1. RuCa2O4 [Pbca, no. 61], Ru 3d core level, reference: ruthenium, in space group 194: r2SCAN meta-GGA initial-state contribution to the core-level shift 1.00 eV